Computed values

Ag2GeTe2Se in Cmc21 by GW (G0W0@HSE06) → quasiparticle weight at the valence band maximum 0.75, quasiparticle renormalization factor Z at the CBM 0.76
LaBO3 in Pnma by GW (G0W0@r²SCAN) → quasiparticle weight at the valence band maximum 0.78